DFT results

smithsonite (ZnCO3) [R-3c], (10-14) surface; HSE06, as a correction to r2SCAN+rVV10; surface ionisation energy by HSE06 at the most stable face: 8.29 eV; surface electron affinity by HSE06: 2.43 eV